Compound & Space group & Theory & Conventional cell volume (Z = 4) [Å³] \\
\hline
La3Ni2Cu3 & Cmcm & BEEF-vdW & 703.4 \\